Within WC, Ge2SeSn2Te7 (P1) (remark: doubtful: it includes the strain energy of another functional's geometry) is found to have a mixing enthalpy with respect to P-42c SnGeSe4 and P-42c SnGeTe4 of -9.123 meV atom⁻¹.